Calculated properties

Calculations on hexagonal GeSb$_{4}$Te$_{7}$ (P$\bar{3}$m1) with rev-vdW-DF2 yield a unit-cell volume of 379.2 Å³, a number of formula units Z of 1 and a volume per atom of 31.60 Å³. With r²SCAN, we obtain for tetragonal IrCu (P4/nmm) a conventional cell volume of 51.85 Å³ and a number of atoms in the cell of 4. With r2SCAN+D3(BJ), we obtain for montroydite (HgO) (Pnma) a conventional cell volume (8 atoms) of 129.8 Å³. With DFT-LDA, we obtain for orthorhombic TiTaWAl (Pmmm) a unit cell volume of 62.71 Å³, a number of formula units Z of 1 and a volume per atom of 15.68 Å³. Calculations on rhombohedral As$_{2}$Se$_{3}$ (R3) with r2SCAN+rVV10 yield a volume of the conventional unit cell (hexagonal axes, Z = 3) of 453.8 Å³. Calculations on tetragonal Au$_{5}$Cu (P4/mmm) with r²SCAN yield a unit cell volume (Z = 1) of 99.21 Å³ and a volume per atom of 16.53 Å³. Calculations on monoclinic La$_{3}$Cu$_{2}$Sn$_{4}$ (C2/m) with GGA-PBEsol yield a volume of the conventional unit cell of 461.1 Å³ and a number of atoms in the cell of 18. With r²SCAN, we obtain for tetragonal Zr$_{2}$Ti$_{2}$PbGa (I4mm) a cell volume of 243.3 Å³, a number of atoms in the cell of 12 and a volume per atom of 20.28 Å³.